Simulation summary

Formula  Space group  Theory  Result
ScFe6Al6  Immm  r2SCAN  unit cell volume 356.7 Å³; number of atoms in the cell 26
rhombohedral B$_{2}$CN$_{2}$  R3m  r2SCAN  cell volume (hexagonal axes, Z = 6) 175.8 Å³
tetragonal Ca$_{2}$SiTe$_{4}$  I$\bar{4}$2m  GAM  unit cell volume (Z = 2) 624.2 Å³; volume per atom 44.59 Å³
orthorhombic CrF$_{2}$  Pbca  r2SCAN+U+rVV10  volume of the conventional unit cell (12 atoms) 144.7 Å³
orthorhombic ZnHgCd$_{2}$Se$_{4}$  Amm2  PBEsol  unit cell volume 428.1 Å³; number of formula units Z 2
Cu5Si  Cmmm  SevenNet-0 (machine-learned potential)  unit cell volume (Z = 2) 143.0 Å³; volume per atom 11.92 Å³
TiTaSi4  P2/c  PBEsol  volume of the conventional unit cell 168.5 Å³; number of formula units Z 2
NbCu2Al  P63/mmc  r2SCAN+D3(BJ)-ATM  cell volume 112.5 Å³; number of formula units Z 2
orthorhombic GaInPAs  Pmm2  PET-MAD-S 1.6 (machine-learned potential)  unit cell volume 96.78 Å³; number of formula units Z 1
Hf3Pb3C4Ge2  P3m1  rev-vdW-DF2  unit cell volume (Z = 1) 241.3 Å³; volume per atom 20.11 Å³
monoclinic Pd$_{2}$P$_{4}$S$_{11}$O  P2  r2SCAN  volume of the conventional unit cell 388.9 Å³; number of atoms in the cell 18
cubic NiAuSb  F$\bar{4}$3m  LDA  volume of the conventional unit cell (Z = 4) 209.6 Å³